First-principles data

We ran r²SCAN+rVV10 on Eu2Cd2As3 [C2/m] and found that its net magnetization is 2.0 Bohr magnetons per atom.

When Sr3Zn2As4 [C2/m, no. 12] is calculated with r²SCAN+rVV10, the N(EF) is 0.10 per eV per atom.

When C30H26Co3O16 [P-1, no. 2] is calculated with HSE06, the calculated band gap Eg is 2.9 eV.

We ran r2SCAN on NbFe4In [F-43m, no. 216] and found that its d(log moment)/d(log volume) is 1.12 and its incompressibility K is 150 GPa.

When Ti2Cr3Co [R-3m, no. 166] is calculated with r2SCAN, the imaginary part of the interband dielectric function at 3 eV is 21 and the imaginary part of the interband dielectric function at 5 eV is 9.9.

When Ba2Ag5CmS6 [C2/m, no. 12] is calculated with r2SCAN, the m*_DOS (electrons) is 0.71 m_e, the effective density of states in the conduction band at 300 K is 1.5e+19 per cm³, the spacing of the two lowest conduction bands in the spin channel of the CBM is 0.42 eV, the hole effective mass is 1.1 m_e, the density-of-states mass md* for holes is 1.2 m_e and the NV (300 K) is 3.2e+19 per cm³.

We ran r²SCAN+rVV10 on Sr3Au4As2 [C2/m, no. 12] and found that its average Bader charge of Sr is 1.47 e, its average Bader charge of Au is -0.73 e and its average Bader charge of As is -0.75 e.

We ran r2SCAN on aluminum monoxycarbide [R-3m, no. 166] and found that its Frohlich constant for electrons is 0.814, its electron polaron binding energy is 76 meV, its electron polaron effective mass is 0.36 m_e and its mean longitudinal optical phonon energy is 93 meV.

We ran r2SCAN on NbV2Ga [P4/mmm] and found that its number of 4p electrons per gallium atom in filled states is 2.6 and its normalized first moment of the occupied Ga 4p projected density of states about EF is -2.88 eV.

We ran r²SCAN+SOC on LaAuZn2Si [C2, no. 5] and found that its mean density of states in a window of roughly ±0.4 eV centred on EF is 0.345 states/eV per atom.

We ran r²SCAN+rVV10 on the (110) surface of CuC4ONH7Cl [C2/m] (ending in O over H) and found that its γ_surf is 0.1 J/m2.

We ran r²SCAN+rVV10 on K3YAs2S8 [C2/c, no. 15] and found that its ΔEf is -1.1 eV atom⁻¹.

We ran r²SCAN+rVV10 shifted to the HSE06 gap on C6H8FNO2 [P41] and found that its no(589 nm) is 1.62 and its RI at 589 nm (along c) is 1.60.

We ran r2SCAN on Fe0.74Al0.06B0.2 metallic glass (remark: a learned potential made the glass) and found that its ρ is 7.015 g/cm^3, its average coordination number is 12.135, its average distance between bonded atoms is 2.477 Å and its formation energy is -0.015 eV atom⁻¹.

When BaRhTeO6 [P312] is calculated with HSE06, the net magnetization is 0.1 Bohr magnetons per atom.

When La3Mg3Ir2Au [P-62m, no. 189] is calculated with r2SCAN, the imaginary part of the interband dielectric function at 3 eV is 13 and the imaginary part of the interband dielectric function at 5 eV is 6.7.

When p-type transport in SbSeS5 [P1, no. 1] is calculated with r²SCAN + spin-orbit coupling, the 900 K Seebeck coefficient when doped to 1e+18 carriers per cubic centimeter is 764 μV K⁻¹, the 900 K Seebeck coefficient when doped to 1e+19 carriers per cubic centimeter is 566 μV K⁻¹, the 900 K Seebeck coefficient when doped to 1e+20 carriers per cubic centimeter is 368 μV K⁻¹ and the 900 K Seebeck coefficient when doped to 1e+21 carriers per cubic centimeter is 169 μV K⁻¹.

We ran r2SCAN on ScRhSi [Pnma, no. 62] and found that its real part of the dielectric function at 633 nm is 6.8 and its imaginary permittivity ε″ at 633 nm is 17.

When Ag2PdS2 [Cmc21, no. 36] is calculated with HSE06 (remark: doubtful: it relaxed to a cell whose proportions differ from the given one's by over 8%), the calculated minimum direct energy gap is 1.415 eV and the harmonic mean of the directional hole effective masses is 0.837 m_e.

When C11H23FeN2SSi2 [P-1] is calculated with r²SCAN+rVV10, the elastic tensor component C24 is -2.3 GPa, the elastic tensor component C25 is 0.0 GPa, the elastic tensor component C26 is 2.2 GPa, the elastic tensor component C34 is -0.2 GPa, the elastic tensor component C35 is 5.4 GPa and the elastic tensor component C36 is 0.1 GPa.

We ran r2SCAN on Sc2IrGe3 [Cm] and found that its reflectivity at 450 nm is 54 %, its reflectivity at 550 nm is 54 %, its reflectivity at 633 nm is 56 % and its reflectivity at 650 nm is 56 %.

When InAlO3 [R-3] is calculated with r2SCAN, the average on-site force constant of In is 293 N/m, the average on-site force constant of Al is 286 N/m and the average on-site force constant of O is 238 N/m.

We ran r2SCAN on PtIn2 [Fm-3m] (remark: doubtful) and found that its mean density of states in a window of roughly ±0.4 eV centred on EF is 0.330 states/eV per atom.

We ran HSE06 on octachlorotrisilane [F-43c, no. 219] and found that its calculated Eg^dir is 5.90 eV and its calculated band gap in the presence of spin-orbit coupling is 5.89 eV.